Calculated properties

rVV10 gives Bi2 Cl1 I1 S2 [Pm, no. 6] a volume of the conventional unit cell of 188.7 Å³, a number of formula units Z of 1 and a volume per atom of 31.46 Å³.

SevenNet-0 (machine-learned potential) predicts that B2 BePd has a unit cell volume (Z = 1) of 22.71 Å³.

PET-OMat-S (machine-learned potential) gives Li1 Te2 Y1 [R3m, no. 160] a volume of the conventional unit cell (hexagonal axes, 12 atoms) of 451.4 Å³.

MEAM (force field) gives Co5 Fe1 Mn6 [Immm, no. 71] a cell volume (24 atoms) of 274.8 Å³ and a volume per atom of 11.45 Å³.

DFT-HSE06 predicts that Al5 Co1 Ni1 Ta1 [Pmm2, no. 25] has a unit cell volume (8 atoms) of 110.6 Å³ and a volume per atom of 13.83 Å³.

r2SCAN0 gives B4 Nd1 [P4/mbm, no. 127] a unit cell volume (Z = 4) of 214.2 Å³ and a volume per atom of 10.71 Å³.

DFT-r2SCAN gives Pt1 Rh5 [P-62m, no. 189] a cell volume of 84.21 Å³ and a number of formula units Z of 1.

DFT-HSE06 predicts that Nb4 Ta1 W1 [P2/m, no. 10] has a conventional cell volume (Z = 1) of 104.6 Å³.

DFT-r2SCAN predicts that Li7ZrN2 [P-3m1] has a unit cell volume of 164.3 Å³ and a number of atoms in the cell of 10.

DFT-PBEsol predicts that Nb3CrAl2C2 [P3m1] has a conventional cell volume of 107.8 Å³ and a number of formula units Z of 1.

DFT-PBEsol predicts that C2 Ge1 Pb2 [R3m, no. 160] has a volume of the unit cell (hexagonal axes, Z = 6) of 548.8 Å³.

MACE-MPA-0 (machine-learned potential) gives In1 Ni1 Pd1 Sc1 [F-43m, no. 216] a unit cell volume of 268.7 Å³ and a number of atoms in the cell of 16.

r2SCAN+rVV10 gives Br1 Sb2 Te1 [R-3m, no. 166] a unit-cell volume (hexagonal axes, Z = 6) of 810.5 Å³.

DFT-PBE predicts that Mg1 O4 Zn3 [Pm-3m, no. 221] has a cell volume of 80.52 Å³ and a number of formula units Z of 1.

DFT-PBEsol predicts that B1 In3 P4 [P-43m, no. 215] has a unit-cell volume (Z = 1) of 169.4 Å³ and a volume per atom of 21.17 Å³.

DFT-r2SCAN predicts that Nb1 O3 Rb1 [R3m, no. 160] has a unit cell volume (hexagonal axes) of 205.8 Å³, a number of atoms in the cell of 15 and a volume per atom of 13.72 Å³.

PET-OMat-S (machine-learned potential) gives Co7 Pd2 [P-31m, no. 162] a unit cell volume of 107.9 Å³ and a number of formula units Z of 1.

DFT-PBEsol predicts that Ga1 Ge1 In1 O4 [R3m, no. 160] has a cell volume (hexagonal axes, Z = 3) of 273.5 Å³ and a volume per atom of 13.03 Å³.

HISS predicts that D019 V3Sn has a conventional cell volume of 120.5 Å³ and a number of atoms in the cell of 8.

DFT-r2SCAN gives Cs1 Er1 O3 Zn1 [Cmcm, no. 63] a cell volume (24 atoms) of 426.0 Å³.

DFT-r2SCAN gives Al2 C3 Ta3 Ti2 [R-3m, no. 166] a unit-cell volume (hexagonal axes, Z = 3) of 403.8 Å³.

PBEsol+U gives O6 Si2 Ti1 [C222, no. 21] a unit cell volume of 284.9 Å³ and a number of atoms in the cell of 18.

PET-MAD-S 1.6 (machine-learned potential) predicts that Cu1 Li1 Pd2 [Fm-3m, no. 225] has a unit cell volume (16 atoms) of 210.2 Å³.

DFT-r2SCAN predicts that B3Al4As6Sb [Imm2] has a unit cell volume (Z = 2) of 546.0 Å³.